r2SCAN predicts that Ca₂Pd₃Au₄ (#69) has an interband ε2 (3 eV) of 7.6 and an interband ε2 (5 eV) of 5.5.

r2SCAN gives Mg₂PtGa₂ (#12) an elastic constant (C11) of 137 GPa, an elastic constant (C12) of 61.9 GPa, an elastic constant (C13) of 59.7 GPa, an elastic constant (C22) of 91.3 GPa, an elastic constant (C23) of 75.1 GPa and an elastic constant (C33) of 99.0 GPa.

r2SCAN predicts that Sc₂RuSn (#123) has a plasma frequency of 3.90 eV, a rms Fermi velocity of 6.36 ×10⁵ m/s, a resistivity times mean free path of 22.3 ×10⁻¹⁶ Ω m², a lowest plasma frequency of 3.76 eV, a highest plasma frequency of 4.15 eV and a resistivity times mean free path along best axis of 18.2 ×10⁻¹⁶ Ω m².

r2SCAN predicts that Ti₂NiN (#63) has an electrons per atom (filled shells, Ti 3d) of 2.7, a band centre from the Fermi level (filled shells, Ti 3d) of -2.52 eV, an electrons per atom (filled shells, Ni 3d) of 8.8, a band centre from the Fermi level (filled shells, Ni 3d) of -2.01 eV, an electrons per atom (filled shells, N 2p) of 4.1 and a band centre from the Fermi level (filled shells, N 2p) of -5.39 eV.

r2SCAN gives Ti₅MoRh₄ (#123) a mean Bader basin volume (Ti) of 9.7 Å³, a mean Bader basin volume (Mo) of 20.0 Å³ and a mean Bader basin volume (Rh) of 20.2 Å³.

r2SCAN gives Mg3Rh3Ga2 (Immm) an absorption of a small sphere in water (400 to 700 nm) of 19 μm²/μm³ and an absorption of a small sphere in water (700 to 1350 nm) of 5.4 μm²/μm³.

HSE06 + spin-orbit coupling predicts that free carriers (electrons) in LaIrSi-type BaPtAs has a Seebeck coefficient at 600 K (doping 1e+18 per cm³) of 13 μV/K, a Seebeck coefficient at 600 K (doping 1e+19 per cm³) of 13 μV/K, a Seebeck coefficient at 600 K (doping 1e+20 per cm³) of 8 μV/K and a Seebeck coefficient at 600 K (doping 1e+21 per cm³) of -38 μV/K.

r²SCAN+rVV10 with HSE06 band edges predicts that the hafnium diselenide/tin monosulfide vdW heterojunction has an electron barrier from the lower sheet into the upper of -1.606 eV.

r2SCAN predicts that Th2SbTe (R-3m) has a formation energy of -1.14 eV/atom.

r2SCAN gives Cs₂Mg₃ScF₁₂ (#166) a states at the Fermi level of 0.47 per eV per atom.

HSE06 predicts that LaRhBC (#129) has a calculated band gap of 0.00 eV.

r²SCAN + spin-orbit coupling predicts that orthorhombic silver sulfate has a undoped Seebeck coefficient (900 K) of -698 μV/K.

HSEsol predicts that a (11-20) film of Rb4BeP2 (about 9 Å thick (on the ordered crystal's own axes), with Sn for the outermost Be) has a calculated smallest direct gap of 0.625 eV.

r2SCAN gives PtNi₂Si₄ (#166) (pressure: 3 GPa) a lowest optical phonon at the zone centre (negative if imaginary) of 73.50 cm⁻¹.

r²SCAN+DMFT at 600 K with a fixed double counting gives Ta₂NbCo₉ (#164) (double counting: fixed, bands: r2scan, kelvin: 600) a magnetic ions' share of the states at the poorer edge of the gap by DMFT, taken as 0 if there is no gap or a wide band sets it of 0.00 %.

r2SCAN predicts that La₆Ag₃Zn (#11) has a states at the Fermi level per eV per atom of its element (La 5d) of 1.15, a states at the Fermi level per eV per atom of its element (La 4f) of 0.13, a states at the Fermi level per eV per atom of its element (Ag 4d) of 0.060 and a states at the Fermi level per eV per atom of its element (Zn 3d) of 0.016.

r2SCAN predicts that Ti₃Al₂O (#213) has a states at the Fermi level per eV per atom of its element (Ti 3d) of 0.61, a states at the Fermi level per eV per atom of its element (Al 3p) of 0.095 and a states at the Fermi level per eV per atom of its element (O 2p) of 0.047.

r²SCAN with HSE06 band edges predicts that an O self-interstitial (Oᵢ) in zircon-type scandium vanadate (#141) (at the defect's most favorable μ limit) has a formation energy with Fermi level in mid gap of 2.69 eV.

r²SCAN+rVV10 gives Im-3m Li(100) on Pm-3m PrMg(100) a work of separation of 1.12 J/m², a shortest distance across of 2.69 Å and a contact potential of -0.457 eV.

r²SCAN+rVV10 predicts that C₂₂H₁₈N₄O₂S₂ (#2) has a distance to the next valence band of 0.00 eV.

r²SCAN+rVV10 predicts that silver indium sulfide (110) grown on copper gallium diselenide (110) has a work of separation of 1.17 J/m², a shortest distance across of 2.26 Å and an interface dipole of 0.129 eV.

r²SCAN+DMFT at 600 K predicts that Ge₂ReO₆ (#162) (double counting: following, kelvin: 600) has a magnetic ions' share of the states at the poorer edge of the gap by DMFT, taken as 0 if there is no gap or a wide band sets it of 74 %.

HSE06 + spin-orbit coupling predicts that RhSeF (P3m1) has a undoped Seebeck coefficient with scattering by density of states (900 K) of 27 μV/K.

r2SCAN gives La₂Pt₄Ga₅ (#69) a colour CIELAB (L*) of 76, a colour CIELAB (a*) of -3, a colour CIELAB (b*) of 6 and a colour CIELAB (C*) of 7.